Ba3S8V2 in R-3m, #166, electrons in the conduction band / HSE06 + SOC / Seebeck coefficient at 300 K (doping 1e+18 per cm³): -683 μV/K / Seebeck coefficient at 300 K (doping 1e+19 per cm³): -485 μV/K / Seebeck coefficient at 300 K (doping 1e+20 per cm³): -288 μV/K / Seebeck coefficient at 300 K (doping 1e+21 per cm³): -100 μV/K
BaV2F12 in C2 / r2SCAN+rVV10 / electrons per atom (filled shells, Ba 5p): 6.0 / band centre from the valence band top (filled shells, Ba 5p): -8.12 eV / electrons per atom (filled shells, V 3d): 2.6 / band centre from the valence band top (filled shells, V 3d): -3.43 eV / electrons per atom (filled shells, F 2p): 5.5 / band centre from the valence band top (filled shells, F 2p): -1.69 eV
Pu2AsS in R-3m / DFT (r2SCAN) / field gradient Vzz (As): 0.28 ×10²¹ V/m² / field gradient's asymmetry (As): 0.00 / quadrupole coupling size (As): 2.12 MHz / highest NQR line (As): 1.06 MHz / field gradient Vzz (S): -1.05 ×10²¹ V/m² / field gradient's asymmetry (S): 0.00
Cr2InMo3V6 in Immm, #71, at 6 GPa / SCAN+rVV10 / density of states within about 0.4 eV of the Fermi level: 0.741 states/eV per atom
C6MoTa4V in P-3m1, #164 / hybrid DFT (HSE06) / density of states within about 0.4 eV of the Fermi level: 0.336 states/eV per atom
Ca3Zn in Cmcm, #63 / DFT (r2SCAN) / site moments (Zn): 0.10 μB
R3m ZrCl2(0001) on I4/mmm Sm2O2Te(101) / r2SCAN+rVV10 with HSE06 band edges (remark: 4f levels left out) / valence offset (film less substrate): -0.76 eV / conduction offset (film less substrate): -1.41 eV
K2Na(CO3)(HCO3)·2H2O in Pnma, #62 / r2SCAN+rVV10 / hole mass (along a): 13 m_e / hole mass (along c): 14 m_e
laurionite-type BaHIO, p-type carriers / HSE06 + SOC / Seebeck coefficient at 900 K (doping 1e+18 per cm³): 771 μV/K / Seebeck coefficient at 900 K (doping 1e+19 per cm³): 573 μV/K / Seebeck coefficient at 900 K (doping 1e+20 per cm³): 377 μV/K / Seebeck coefficient at 900 K (doping 1e+21 per cm³): 193 μV/K
La2Ni4P3 in I-4m2, #119 / DFT (r2SCAN) / reflectance (450 nm): 41 % / reflectance (550 nm): 46 % / reflectance (633 nm): 48 % / reflectance (650 nm): 49 %
AlNbRu2 in Fm-3m, #225, Al-site Ag (AgAl), 12.5% Ag / r2SCAN+SOC / density of states within about 0.4 eV of the Fermi level: 0.364 states/eV per atom
C4H7CdIN2OS2 in P21/c, #14 / r2SCAN+rVV10 / mean Bader basin volume (Cd): 17.4 Å³ / mean Bader basin volume (C): 8.8 Å³ / mean Bader basin volume (O): 13.7 Å³ / mean Bader basin volume (N): 18.4 Å³ / mean Bader basin volume (H): 5.7 Å³ / mean Bader basin volume (S): 28.1 Å³
Pb2SSeSn2Te2 in P2/m, #10 / SCAN / energy of formation: -0.38 eV/atom
BaIn2LaMg2 in P-3m1, #164 / DFT (r2SCAN) / shear modulus: 25.4 GPa / Young's modulus: 61.2 GPa / Poisson ratio: 0.21 / density: 4.76 g/cm³ / hydrostatic bulk modulus: 33.5 GPa / universal anisotropy index: 0.60
cubic ScAl3(110)/orthorhombic AlInN2(100) [wurtzite (11-20)] / r2SCAN+rVV10 (remark: this method failed a lab check: work of separation) / work of separation: 2.52 J/m²
Fe3Pt4PdNi4 in Pm, neutral Ni-on-Fe antisite (next to 5 Ni and 7 Pt), 24-atom cell, from the pure elements / DFT (r2SCAN) / defect formation energy: 0.64 eV
Ca2O6ScTa in P4/mmm, #123 / DFT (PBEsol) / energy of formation: -3.15 eV/atom
NiRuSi2Y in I-4m2, #119 / DFT (r2SCAN) / permittivity at 633 nm (ε1): -5.7 / permittivity at 633 nm (ε2): 18
BaMg2O7Si2 in C2/c, #15, electrons in the conduction band / r2SCAN + SOC / Seebeck coefficient at 600 K (doping 1e+18 per cm³): -476 μV/K / Seebeck coefficient at 600 K (doping 1e+19 per cm³): -282 μV/K / Seebeck coefficient at 600 K (doping 1e+20 per cm³): -113 μV/K
CoNaNbS3 in P21/m, #11 / DFT (r2SCAN) / mean Bader basin volume (Na): 9.5 Å³ / mean Bader basin volume (Co): 11.3 Å³ / mean Bader basin volume (Nb): 12.3 Å³ / mean Bader basin volume (S): 25.9 Å³
Pb3MnBr6Cl2 in C2/m / r2SCAN+U+rVV10 / electron mass (along [101]): 0.37 m_e / electron mass (along b): 0.55 m_e / electron mass (at 22° from c): 1.4 m_e
SrMgCu10 in Pmmm / DFT (r2SCAN) / energy of formation: -0.03 eV/atom
Hg2MgTe6Zn3 in P3m1, #156, -3.6% biaxial strain in the (10-10) plane / HSEsol / computed band gap: 1.00 eV
PtCuAg in I4mm / DFT (r2SCAN) / mean Bader basin volume (Pt): 17.5 Å³ / mean Bader basin volume (Cu): 11.0 Å³ / mean Bader basin volume (Ag): 15.3 Å³
AsSTaZr(01-11) in P3m1, #156 / r2SCAN+rVV10 / surface energy: 2.12 J/m2
La4RuPt in C2/c / DFT (r2SCAN) / colour CIELAB (L*): 73 / colour CIELAB (a*): -1 / colour CIELAB (b*): 1 / colour CIELAB (C*): 1
Hf2NbPt in P4/mmm, #123 / DFT (r2SCAN) / field gradient's asymmetry (Hf): 0.00 / highest NQR line (Hf): 119 MHz / field gradient Vzz (Nb): 9.11 ×10²¹ V/m² / field gradient's asymmetry (Nb): 0.00
Tl2HgUS4 in P2/m / r2SCAN+rVV10 / energy above hull: 187 meV/atom / cohesive energy: 3.71 eV/atom / density: 6.89 g/cm³ / formation energy with spin-orbit coupling: -0.707 eV/atom
Fr3H5K2 in C2/m, #12 / r2SCAN+rVV10 / electron mass (at 11° from c): 0.54 m_e / electron mass (across that direction): 0.43 m_e
amorphous Se54As39Sb7 / a learned potential / density: 4.424 g/cm³ / number density: 33.140 atoms/nm³ / mean coordination: 2.482
Cu2In2PdPtTi2 in P-4m2, #115 / DFT (r2SCAN) / states at the Fermi level: 0.47 per eV per atom
Pd7V in I4/mmm, #139, -1% uniaxial strain along [110] / GFN1-xTB (tight binding) / lowest optical phonon at the zone centre (negative if imaginary): 83.64 cm⁻¹